First-principles data

PBEsol, Reuss's bound at 300 K gives AsOsPa<sub>2</sub> (R-3m) a PBEsol Reuss bulk modulus K<sub>R</sub> at 300 K of 128 GPa. DFT (r2SCAN) gives Co<sub>5</sub>P<sub>3</sub>Y (Pnma) a V/N of 12 Å³/atom. DFT-PBE predicts that CaLaO<sub>4</sub>Sc (Cmc2<sub>1</sub>) has a calculated minimum direct band gap of 3.74 eV. DFT-PBEsol predicts that BLaNV (P4/nmm) has a bulk modulus B of 154 GPa.